First-principles data

Task: estimate the DFT-r2SCAN result for rhombohedral Hf4KS8 (space group R-3m).
Answer: unit cell volume (hexagonal axes) 1076 Å³ and number of formula units Z 3

Q: What does r2SCAN+rVV10 give for cubic GaLi2Rh (space group F-43m)?
A: The unit cell volume (Z = 4) is 207.5 Å³.

Task: estimate the MS0 result for cubic Nb3Rh (space group Fm-3m).
Answer: unit cell volume 264.6 Å³ and number of atoms in the cell 16

Q: What does SG4 give for tetragonal Ca4Cd3Ge4Hg (space group I-42m)?
A: The unit cell volume is 555.7 Å³ and the number of formula units Z is 2.

Task: estimate the DFT-r2SCAN result for hexagonal AgBi3Hf5 (space group P63/mcm).
Answer: unit cell volume 393.1 Å³, number of formula units Z 2 and volume per atom 21.84 Å³

Task: estimate the DFT-r2SCAN result for YBO2Te (space group Cmc21).
Answer: unit cell volume (20 atoms) 425.2 Å³

Q: What does DFT (LDA) give for orthorhombic Br2Cl2In3O4Sc (space group Fmm2)?
A: The unit cell volume is 922.7 Å³, the number of atoms in the cell is 48 and the volume per atom is 19.22 Å³.

Q: What does DFT-r2SCAN give for orthorhombic GaN2Sc (space group Pmc21)?
A: The unit cell volume is 102.2 Å³, the number of atoms in the cell is 8 and the volume per atom is 12.78 Å³.

Q: What does r2SCAN+D3(BJ) give for monoclinic Ga4SSe3 (space group Cm)?
A: The unit cell volume (16 atoms) is 379.4 Å³.

Q: What does DFT-PBE give for MgS2 (space group R-3m)?
A: The unit cell volume (hexagonal axes, 9 atoms) is 188.8 Å³.

Task: estimate the DFT-PBEsol result for monoclinic sodium cuprate(III) (space group C2/m).
Answer: unit cell volume (Z = 2) 92.48 Å³

Q: What does SCAN+rVV10 give for orthorhombic C2Ga2TiZr5 (space group Amm2)?
A: The unit cell volume is 341.1 Å³ and the number of atoms in the cell is 20.

Task: estimate the DFT-PBEsol result for cubic NbW (space group Pm-3m).
Answer: unit cell volume 32.87 Å³ and number of formula units Z 1

Task: estimate the DFT-r2SCAN result for SiAs2 (space group Pnma).
Answer: unit cell volume 587.8 Å³ and number of formula units Z 8

Q: What does DFT-r2SCAN give for orthorhombic Ba6Cd2Zn (space group Fmmm)?
A: The unit cell volume is 1662 Å³ and the number of formula units Z is 4.

Q: What does MACE-MPA-0 (machine-learned potential) give for trigonal Mo5N8W3 (space group P3m1)?
A: The unit cell volume is 158.9 Å³ and the number of formula units Z is 1.